compound & symmetry & theory & solar absorptance α$_{s}$ (opaque) [%] & luminous transmittance T$_{lum}$ for a 10 nm thin film [%] & spectral extent of optical hyperbolicity [eV] & mean ε2 over 800–2500 nm (interband only, no Drude term) \\
\hline
BaNbS$_{4}$ & C2/c & r2SCAN+rVV10 & 74 & 70 & 0.14 & 2.0 \\
CaScGe & P4/nmm & r2SCAN & 59 & 29 & 0.00 & 7.8 \\
RbCd$_{4}$As$_{3}$ & R$\bar{3}$m & r2SCAN+rVV10 & 63 & 48 & 0.00 & 3.6 \\
Sr2Sb & I4/mmm & r2SCAN+rVV10 & 70 & 56 & 0.13 & 3.2 \\